At the r2SCAN with spin–orbit coupling level, NbMn2 Laves phase shows a magnetic anisotropy constant of 0.98 MJ/m³ and a magnetic anisotropy energy of 0.14 meV per magnetic atom. At the r2SCAN+rVV10 level, InSe monolayer contacted by Fe (110) (remark: the sheet didn't stay whole) shows a unrelaxed work of separation of 2.060 J/m², a spacing of 2.179 Å, a work function of the contact of 5.085 eV and a change of vacuum level on adding the sheet of -0.222 eV. According to r²SCAN, Mg12 Sr1 [I4/mmm] has a states at the Fermi level per eV per atom of its element (Sr 4d) of 0.95. At the HSE06+BSE level, cubic double perovskite Sr2AlTaO6 (-1% [110] uniaxial strain) shows a binding energy of the lowest direct exciton of 0.683 eV, a reflectance at 589 nm of 13.85 % and a refractive index at 589 nm of 2.186. According to r2SCAN+rVV10, Zr0.6Hf0.4O0.8N0.8 glass (remark: a learned potential made the glass) has a density of 7.361 g/cm³, a Young's modulus of 155.881 GPa, a mean coordination of the cations of 5.979, a mean bond length of 2.153 Å and a formation energy of -2.632 eV/atom. According to r2SCAN+rVV10, Cd1 Cl2 H2 S1 [Cmc21] has a mean Bader charge (Cd) of 1.14 e, a mean Bader charge (H) of 0.10 e, a mean Bader charge (S) of -0.06 e and a mean Bader charge (Cl) of -0.64 e. At the rMS-RPBEl level, Nb1 S2 Se2 Sn1 [C2/m] shows a density of states within about 0.4 eV of the Fermi level of 0.307 states/eV per atom. At the GW (G₀W₀@HSE06) level, ordered Hg0.5Cd0.5Te [P3m1] shows a calculated least direct gap of 0.81 eV, a quasiparticle weight at valence top of 0.76 and a quasiparticle weight at conduction bottom of 0.78. According to r²SCAN, the Mössbauer signal from 121Sb nuclei in Gd3 Na1 O14 Sb2 Ti2 [C2/m] has an isomer shift against InSb (Sb) of 8.34 mm/s, a quadrupole coupling (Sb) of 3.16 mm/s, a field gradient Vzz (Sb) of -7.22 ×10²¹ V/m² and a field gradient's asymmetry (Sb) of 0.81. At the r2SCAN+U level, Co1 In1 O6 Sr3 [R-3c] shows a vibrational free energy (50 K) of 57 meV/atom, a vibrational free energy (100 K) of 55 meV/atom, a vibrational free energy (200 K) of 45 meV/atom, a vibrational free energy (298 K) of 27 meV/atom, a vibrational free energy (600 K) of -67 meV/atom and a vibrational free energy (1000 K) of -248 meV/atom. According to PBEsol+DMFT, Sn3VS3Se5 [P3m1] has a largest lasting moment of a d shell in the paramagnet of 1.285 μB, a largest instantaneous moment of a d shell of 2.171 μB and a mass enhancement of the quasiparticles of 1.797. According to HSE, Mn3 O10 Si3 [C2/c] has a calculated band gap of 3.10 eV.